NiCeRbSe3 [Cmcm, No. 63] by r²SCAN+rVV10 → energy above hull 53 meV/atom, cohesive energy 4.44 eV/atom, density 5.22 g/cm³
VHO [F-43m, No. 216] by r²SCAN → energy above hull 57 meV/atom, cohesive energy 4.79 eV/atom, density 4.57 g/cm³
Hg2SiSe4 [I-4, No. 82] by r²SCAN+rVV10 → energy above hull 0.0 meV/atom, cohesive energy 2.81 eV/atom, density 6.85 g/cm³, formation energy with spin-orbit coupling -0.376 eV/atom
Nd6N3S4Br [Pnma, No. 62] by r²SCAN (remark: 4f levels left out) → energy above hull 0.0 meV/atom, density 5.85 g/cm³
HfLi2Rb2Te4 [C222, No. 21] by r²SCAN+rVV10 → energy above hull 2 meV/atom, cohesive energy 3.58 eV/atom, density 4.61 g/cm³, formation energy with spin-orbit coupling -1.175 eV/atom
CaGe4O9 [C2, No. 5] by r²SCAN → energy above hull 27 meV/atom, cohesive energy 5.14 eV/atom, density 4.65 g/cm³; vs experiment: CaGe4O9 (hexagonal): density 4.61 g/cm³
InPb2TlF8 [P2/m, No. 10] by r²SCAN → energy above hull 58 meV/atom, cohesive energy 3.93 eV/atom, density 7.31 g/cm³, formation energy with spin-orbit coupling -2.422 eV/atom
NbRb2O3F [I4mm, No. 107] by r²SCAN → energy above hull 0.0 meV/atom, cohesive energy 5.26 eV/atom, density 4.73 g/cm³
CuCoP2O8 [P2_1/m, No. 11] by r²SCAN+U → energy above hull 105 meV/atom, density 3.64 g/cm³
TiK4O4 [P-1, No. 2] by r²SCAN → energy above hull 0.0 meV/atom, cohesive energy 4.43 eV/atom, density 2.62 g/cm³
Na3Al(SO4)3 [R-3] by r²SCAN → energy above hull 0.0 meV/atom, cohesive energy 4.62 eV/atom, density 2.81 g/cm³
Rb3AsO3S [P21/m] by r²SCAN → energy above hull 0.0 meV/atom, cohesive energy 3.75 eV/atom, density 3.73 g/cm³
Zn(BF4)2 (zinc tetrafluoroborate) [C2/m, No. 12] by r²SCAN+rVV10 → energy above hull 42 meV/atom, cohesive energy 4.85 eV/atom, density 3.19 g/cm³
Ba3VO5 [P4/ncc] by r²SCAN+U → energy above hull 0.0 meV/atom, density 5.69 g/cm³
PuMgCsF6 [Imma, No. 74] by r²SCAN → energy above hull 49 meV/atom, cohesive energy 4.97 eV/atom, density 5.63 g/cm³, formation energy with spin-orbit coupling -3.746 eV/atom
CrAg5Br8 [Cmmm, No. 65] by r²SCAN+U+rVV10 → energy above hull 27 meV/atom, density 5.62 g/cm³
AcFe2RhO8 [P2/m, No. 10] by r²SCAN+U → energy above hull 185 meV/atom, density 5.92 g/cm³, formation energy with spin-orbit coupling -1.621 eV/atom
GaIn5F8 [I-4, No. 82] by r²SCAN → energy above hull 87 meV/atom, cohesive energy 3.64 eV/atom, density 4.74 g/cm³
In2Mn3Cl8 [C2/m, No. 12] by r²SCAN+U+rVV10 → energy above hull 38 meV/atom, density 3.17 g/cm³
BiLiCs2F6 [Fm-3m, No. 225] by r²SCAN → energy above hull 32 meV/atom, cohesive energy 3.91 eV/atom, density 5.61 g/cm³, formation energy with spin-orbit coupling -2.798 eV/atom
ScAcRb2S4 [P2/m, No. 10] by r²SCAN+rVV10 → energy above hull 70 meV/atom, cohesive energy 4.79 eV/atom, density 4.18 g/cm³, formation energy with spin-orbit coupling -2.034 eV/atom
Cd7MgO8 [P3m1, No. 156] by r²SCAN → energy above hull 89 meV/atom, cohesive energy 3.38 eV/atom, density 6.23 g/cm³
C15H18N4 [P-1] by r²SCAN+rVV10 → energy above hull 173 meV/atom, cohesive energy 4.82 eV/atom, density 1.34 g/cm³
GaYO3 [C2/c, No. 15] by r²SCAN → energy above hull 55 meV/atom, cohesive energy 6.07 eV/atom, density 5.15 g/cm³